Simulation summary

Task: estimate the PBEsol+DMFT result for the (1 0 0) CaCo₂BP surface (I4mm, No. 107) (3.6 Å film).
Answer: electronic specific heat coefficient C_el/T 22.125 mJ/(mol K²)

In the lab, Sr (Fm-3m) shows a standard entropy of 54.4 J/(mol K) (298 K).
Task: estimate the PET-OMAD-S (machine-learned potential) result for hcp Sr (P63/mmc).
Answer: S_298.15 54.23 J/(mol K)

Q: What does PBEsol+DMFT give for Ru₃Ni₂Co₂ (C2/m, No. 12)?
A: The electronic specific heat coefficient C_el/T is 35.973 mJ/(mol K²).

Task: estimate the r2SCAN result for Fe5Ga (Cmmm).
Answer: hull distance 23 meV/atom, E_coh 4.43 eV/atom, N(E_F) 0.52 per eV per atom, unenhanced Sommerfeld coefficient γ 7.32 mJ/(mol K²) and mass per unit volume 7.99 g cm⁻³

Task: estimate the r²SCAN+rVV10 result for Ge₀.₀₅Si₀.₀₇Te₀.₆₁Se₀.₂₇ glass (remark: a learned potential made the glass).
Answer: S_vib(300 K) 5.63 k_B per atom and vibrational zero-point energy 22.7 meV/atom

Q: What does r2SCAN give for Sc₂Ni₅B₄ (C2, No. 5)?
A: The hull distance is 58 meV/atom, the E_coh is 5.63 eV/atom, the N(E_F) is 0.61 per eV per atom, the unenhanced Sommerfeld coefficient γ is 15.7 mJ/(mol K²) and the mass per unit volume is 6.18 g cm⁻³.

Task: estimate the r2SCAN result for Ti₆RuTe₂ (P6̄2m, No. 189).
Answer: hull distance 110 meV/atom, E_coh 4.80 eV/atom, N(E_F) 0.85 per eV per atom, unenhanced Sommerfeld coefficient γ 18.09 mJ/(mol K²), mass per unit volume 6.66 g cm⁻³ and formation energy per atom including spin-orbit coupling -0.471 eV/atom

Task: estimate the PBEsol result for La₃GaO (Pm3̄m, No. 221).
Answer: lowest ω_opt(Γ) (< 0 if imaginary) 80.20 cm⁻¹, average linear thermal expansion coefficient at 300 K 10.13 ×10⁻⁶ K⁻¹, mean Gruneisen parameter ⟨γ⟩ (300 K) 1.398, Cp (300 K) 120.70 J/(mol K) and S_298.15 201.70 J/(mol K)

Task: estimate the r2SCAN result for Sc₂HfP₂ (P4/mbm, No. 127).
Answer: hull distance 79 meV/atom, E_coh 5.54 eV/atom, N(E_F) 0.49 per eV per atom, unenhanced Sommerfeld coefficient γ 5.80 mJ/(mol K²), mass per unit volume 6.14 g cm⁻³ and formation energy per atom including spin-orbit coupling -1.302 eV/atom

Q: What does r2SCAN give for HfAu₄In (C2/m, No. 12)?
A: The hull distance is 9 meV/atom, the E_coh is 4.16 eV/atom, the N(E_F) is 0.18 per eV per atom, the unenhanced Sommerfeld coefficient γ is 2.52 mJ/(mol K²), the mass per unit volume is 15.97 g cm⁻³ and the formation energy per atom including spin-orbit coupling is -0.440 eV/atom.

Task: estimate the r2SCAN result for Fe₅Al₈ (I4̄3m, No. 217).
Answer: S_vib(50 K) 17 J/(mol K), S_vib(100 K) 75 J/(mol K), S_vib(200 K) 211 J/(mol K), S_vib(298 K) 316 J/(mol K), S_vib(600 K) 526 J/(mol K) and S_vib(1000 K) 689 J/(mol K)

Task: estimate the r2SCAN result for MgPt4 (Imma).
Answer: hull distance 66 meV/atom, E_coh 5.33 eV/atom, N(E_F) 0.62 per eV per atom, unenhanced Sommerfeld coefficient γ 7.35 mJ/(mol K²), mass per unit volume 17.16 g cm⁻³ and formation energy per atom including spin-orbit coupling -0.421 eV/atom

Q: What does r2SCAN give for La₂PdCu₃Sn₄ (P4̄m2, No. 115)?
A: The hull distance is 13 meV/atom, the E_coh is 4.25 eV/atom, the N(E_F) is 0.43 per eV per atom, the unenhanced Sommerfeld coefficient γ is 10.0 mJ/(mol K²), the mass per unit volume is 7.99 g cm⁻³ and the formation energy per atom including spin-orbit coupling is -0.581 eV/atom.

Task: estimate the PBEsol+DMFT result for Ni₂AuZn (Cmmm, No. 65).
Answer: electronic specific heat coefficient C_el/T 7.512 mJ/(mol K²)

Q: What does r²SCAN+rVV10 give for Tl3PS4 (Pnma)?
A: The Cv (T = 50 K) is 92.0 J/(mol K), the Cv (T = 100 K) is 132.0 J/(mol K), the Cv (T = 200 K) is 167.2 J/(mol K), the Cv (T = 298 K) is 181.6 J/(mol K), the Cv (T = 600 K) is 194.4 J/(mol K) and the Cv (T = 1000 K) is 197.6 J/(mol K).

Task: estimate the r2SCAN result for Zr₄NS₅ (C2/m, No. 12).
Answer: hull distance 101 meV/atom, E_coh 6.03 eV/atom, N(E_F) 0.25 per eV per atom, unenhanced Sommerfeld coefficient γ 6.0 mJ/(mol K²) and mass per unit volume 4.69 g cm⁻³

Q: What does r²SCAN+rVV10 give for PtIn₆Bi₂ (P6̄2m, No. 189)?
A: The hull distance is 73 meV/atom, the E_coh is 3.15 eV/atom, the N(E_F) is 0.42 per eV per atom, the unenhanced Sommerfeld coefficient γ is 8.91 mJ/(mol K²), the mass per unit volume is 9.21 g cm⁻³ and the formation energy per atom including spin-orbit coupling is -0.125 eV/atom.

Task: estimate the r2SCAN result for BaRu2Ge2B (P4/mmm).
Answer: hull distance 58 meV/atom, E_coh 5.21 eV/atom, N(E_F) 0.27 per eV per atom, unenhanced Sommerfeld coefficient γ 3.78 mJ/(mol K²) and mass per unit volume 7.41 g cm⁻³

Task: estimate the r²SCAN+rVV10 result for MgHgSe₂ (P2₁/m, No. 11).
Answer: S_vib(50 K) 31.6 J/(mol K), S_vib(100 K) 70.8 J/(mol K), S_vib(200 K) 127.6 J/(mol K), S_vib(298 K) 164.8 J/(mol K), S_vib(600 K) 232.8 J/(mol K) and S_vib(1000 K) 283.6 J/(mol K)

Task: estimate the r2SCAN result for La₂FeB₁₀ (Pbam, No. 55).
Answer: hull distance 0.0 meV/atom, E_coh 6.31 eV/atom, N(E_F) 0.17 per eV per atom, unenhanced Sommerfeld coefficient γ 5.2 mJ/(mol K²) and mass per unit volume 5.37 g cm⁻³

Q: What does r2SCAN give for Mg₂RhGeSi (C2/m, No. 12)?
A: The hull distance is 34 meV/atom, the E_coh is 4.00 eV/atom, the N(E_F) is 0.26 per eV per atom, the unenhanced Sommerfeld coefficient γ is 3.00 mJ/(mol K²) and the mass per unit volume is 4.91 g cm⁻³.

Q: What does r²SCAN+rVV10 give for Hf₃ZrBi₄ (Pmmn, No. 59)?
A: The hull distance is 50 meV/atom, the E_coh is 4.82 eV/atom, the N(E_F) is 0.58 per eV per atom, the unenhanced Sommerfeld coefficient γ is 10.88 mJ/(mol K²), the mass per unit volume is 11.83 g cm⁻³ and the formation energy per atom including spin-orbit coupling is -0.288 eV/atom.

Task: estimate the PBEsol+DMFT result for the (101̄0) NbIrIn surface (P6̄2m, No. 189) (6.7 Å film).
Answer: electronic specific heat coefficient C_el/T 8.109 mJ/(mol K²)

Q: What does r2SCAN give for Er2FeC4 (Ibam)?
A: The hull distance is 0.0 meV/atom, the N(E_F) is 0.02 per eV per atom, the unenhanced Sommerfeld coefficient γ is 0.42 mJ/(mol K²), the mass per unit volume is 8.36 g cm⁻³ and the total magnetization excluding 4f moments is 0.00 μB per formula unit.

Task: estimate the r2SCAN result for SrCuAg (I4̄m2, No. 119).
Answer: hull distance 64 meV/atom, E_coh 2.99 eV/atom, N(E_F) 0.40 per eV per atom, unenhanced Sommerfeld coefficient γ 2.82 mJ/(mol K²) and mass per unit volume 5.81 g cm⁻³

Task: estimate the PBEsol+DMFT result for TiNb₂Mo₃ (Cmmm, No. 65) (+1.5% biaxial strain in the (010) plane).
Answer: electronic specific heat coefficient C_el/T 16.200 mJ/(mol K²)

Q: What does r²SCAN+rVV10 give for BaRhSb₂ (Cmcm, No. 63)?
A: The hull distance is 0.0 meV/atom, the E_coh is 4.30 eV/atom, the N(E_F) is 0.43 per eV per atom, the unenhanced Sommerfeld coefficient γ is 4.08 mJ/(mol K²), the mass per unit volume is 7.44 g cm⁻³ and the formation energy per atom including spin-orbit coupling is -0.892 eV/atom.

Q: What does a learned potential, harmonic, on a structure that the potential relaxed and DFT didn't give for Sr₇Mg₁₆MnP₁₆ (Cm, No. 8) (element: Mn)?
A: The first phononic band gap edge ratio from a machine-learned interatomic potential (upper/lower, 1 when there is no gap) is 1, the E_ZP (ML potential) is 41.3 meV/atom, the vibrational contribution to the entropy at T = 298 K (ML potential) is 1080 J/(mol K), the manganese phonon band centre from a machine-learned interatomic potential is 82 cm⁻¹ and the 1D u_rms (Mn, 298 K, ML potential) is 0.167 Å.

In the lab, unstrained Mo (Im-3m) shows a Sommerfeld coefficient of 1.83 mJ/(mol K²).
Q: What does PBEsol+DMFT give for body-centered cubic Mo (-0.8% biaxial strain in the (111) plane)?
A: The electronic specific heat coefficient C_el/T is 1.514 mJ/(mol K²).

Task: estimate the r2SCAN result for SrAl2S4 (Cccm).
Answer: S_vib(50 K) 17.5 J/(mol K), S_vib(100 K) 57.4 J/(mol K), S_vib(200 K) 130.9 J/(mol K), S_vib(298 K) 187.6 J/(mol K), S_vib(600 K) 299.6 J/(mol K) and S_vib(1000 K) 387.1 J/(mol K)

Q: What does PBEsol+DMFT give for NbTa₂Pt₂Al₄ (C222, No. 21) (at 4 GPa)?
A: The electronic specific heat coefficient C_el/T is 20.385 mJ/(mol K²).

Task: estimate the PBEsol+DMFT result for Ta₂W₄Mo (R3̄m, No. 166) (-1.2% uniaxial strain along [0001]).
Answer: electronic specific heat coefficient C_el/T 6.804 mJ/(mol K²)